Simulation summary

Q: What does PET-MAD-S 1.6 (machine-learned potential) give for tetragonal KCaAs (P4/nmm)?
A: The lowest zone-center optical phonon frequency (negative if imaginary) is 51.84 cm-1.

Q: What does DFT-PBEsol give for orthorhombic V₃MoSi₂ (Cmmm) (in the Ti₃MoSi₂ lattice)?
A: The lowest zone-center optical phonon frequency (negative if imaginary) is 128.1 cm-1.

Task: estimate the DFT-PBEsol result for trigonal ordered Sn₀.₂₅Si₀.₇₅ (P3m1) (-3% axial strain in the [0001] direction).
Answer: lowest zone-center optical phonon frequency (negative if imaginary) 50.73 cm-1, mean phonon thermal conductivity κph at a temperature of 300 K 38.30 W/m-K, phonon thermal conductivity κph in the plane normal to c at room temperature 46.30 W/m-K, c-axis lattice thermal conductivity at room temperature 22.30 W/m-K and orientation-averaged phonon thermal conductivity at room temperature for isotopically pure material 42.28 W/m-K

Q: What does PET-OMat-S (machine-learned potential) give for CaZr2Mo (P4/mmm)?
A: The lowest zone-center optical phonon frequency (negative if imaginary) is 71.97 cm-1.